Simulation summary

Si2ON2 in Cmc21, Ru on Si's site by r²SCAN with HSE06 band edges -> FWHM at 300 K of the luminescence from hole capture by a centre of charge -1 0.74 eV
alpha-Al2O3 in R-3c, Zn on Al's site by HSE -> defect magnetic moment μ in the q = +1 state 2 μ_B, defect magnetic moment μ in the q = 0 state 1 μ_B, defect magnetic moment μ in the q = -1 state 0 μ_B
HgZn4S2Te3 in R3m by HSE -> computed min. direct gap 0.284 eV
trigonal AgAsSeO6 in P312, #149, temp. 300 K by r²SCAN -> median group velocity vg of the heat carriers in the direction of maximum thermal conductivity 2.5 km/s, τ_median of heat carriers along the axis of largest κ 2.6 ps